| compound | space group | method | result |
|---|---|---|---|
| orthorhombic K1 O6 Sc1 Ti2 | Amm2, #38 | PBE | unit-cell volume 245.5 Å³; number of formula units Z 2 |
| CdS | R3m | PET-OMat-S+D3(BJ) (machine-learned potential) | unit-cell volume (hexagonal axes) 756.6 Å³; number of formula units Z 15; volume per atom 25.22 Å³ |
| orthorhombic C1 Ge2 Si2 Sn1 | Imm2, #44 | PET-OMAD-S (machine-learned potential) | unit-cell volume 228.3 Å³; number of atoms in the cell 12; volume per atom 19.02 Å³ |
| rhombohedral As1 Ni16 O48 Sn15 | R3, #146 | r2SCAN+U | unit-cell volume (hexagonal axes) 2669 Å³; number of atoms in the cell 240 |
| trigonal F6 Mg1 Sn1 | P312, #149 | PBEsol | unit-cell volume 101.6 Å³; number of atoms in the cell 8 |
| trigonal S5 Sn3 Te1 | P31m, #157 | LDA | unit-cell volume 210.8 Å³; number of atoms in the cell 9 |
| orthorhombic Ag2 Ge1 O1 Te2 | Cmc2₁, #36 | HSEsol | unit-cell volume 609.5 Å³; number of formula units Z 4; volume per atom 25.40 Å³ |
| SrPdCoBi2 | P21/m | PBE | unit-cell volume (10 atoms) 248.8 Å³ |
| NaCaBr3 | Pm-3m | r2SCAN | unit-cell volume (Z = 1) 180.0 Å³ |
| zinc-blende MgS | - | PBEsol | unit-cell volume (Z = 4) 180.2 Å³; volume per atom 22.53 Å³ |
| monoclinic Be1 Cu1 Ir2 Tb2 | C2/m, #12 | r2SCAN | unit-cell volume 197.9 Å³; number of atoms in the cell 12 |
| NdNiSb2 | P4/nmm | r2SCAN | unit-cell volume (Z = 2) 191.0 Å³; volume per atom 23.88 Å³ |